Computed values

intermetallic Pd3Ag in Pm-3m (-2.25% (001) biaxial strain, out-of-plane dimension fixed) was studied in PBEsol (remark: without LO-TO splitting), where its highest phonon wavenumber at q = 0 (without LO–TO splitting) equals 246 1/cm.

Hf6CO in P-31c was studied in r²SCAN, where its O-site Vzz equals 0.10 ×10²¹ V/m², its O quadrupolar asymmetry parameter ηQ equals 0.00, its O quadrupolar coupling constant CQ (absolute value) equals 0.063 MHz and its highest pure quadrupole resonance frequency of oxygen equals 0.019 MHz.

Sr3MnTi2O9 in P-3m1 was studied in r2SCAN+U, where its highest spin moment in any atom-centred sphere equals 2.55 μ_B.

barium calcium manganese selenide (BaCa2MnSe4) in Cmcm was studied in r2SCAN+rVV10, where its conduction-band density-of-states effective mass equals 0.71 m0, its effective density of states in the conduction band at room temperature equals 1.5e+19 per cm³, its E(next same-spin CB) − E(lowest CB) equals 0.13 eV, its mh* equals 1.5 m0, its density of states effective mass of holes equals 2.6 m0 and its effective valence band density of states (300 K) equals 1e+20 per cm³.